First-principles data

CuHfInPd (space group F-43m, #216)
functional: r2SCAN meta-GGA
unit cell volume: 268.7 Å³
number of atoms in the cell: 16

karrooite (MgTi2O5) (space group Cmcm)
functional: SevenNet-0 (machine-learned potential)
unit cell volume: 374.3 Å³
number of atoms in the cell: 32

AsGa3P2 (space group Cmc2_1, #36)
functional: MACE-MPA-0+D3(BJ) (machine-learned potential)
unit cell volume: 508.4 Å³
number of atoms in the cell: 24

4H-cadmium(II) iodide (space group P6_3mc, #186)
functional: SevenNet-0+D3(BJ) (machine-learned potential)
unit cell volume (Z = 2): 213.7 Å³

MoSi2C3 (space group P3m1)
functional: PET-MAD-S 1.6 (machine-learned potential)
unit cell volume: 66.73 Å³
number of formula units Z: 1

Ca2CdO3 (space group Immm, #71)
functional: SevenNet-l3i5 (machine-learned potential)
unit cell volume: 167.5 Å³
number of formula units Z: 2

c-silicon
functional: r2SCAN meta-GGA
unit cell volume (8 atoms): 161.8 Å³
volume per atom: 20.23 Å³

CuK5O2Se (space group P4/mmm, #123)
functional: r2SCAN+rVV10
unit cell volume (Z = 1): 239.7 Å³
volume per atom: 26.63 Å³

FHoS (space group P4/nmm, #129)
functional: r2SCAN meta-GGA
unit cell volume: 95.34 Å³
number of atoms in the cell: 6

H5InNa2 (space group P4/mmm, #123)
functional: DFT-LDA
unit cell volume: 109.5 Å³
number of formula units Z: 1

hcp iron
functional: EAM (force field)
unit cell volume (2 atoms): 23.89 Å³
volume per atom: 11.94 Å³

ordered Sc0.5In0.5N (space group Cm, #8)
functional: MACE-MPA-0 (machine-learned potential)
unit cell volume (16 atoms): 244.3 Å³
volume per atom: 15.27 Å³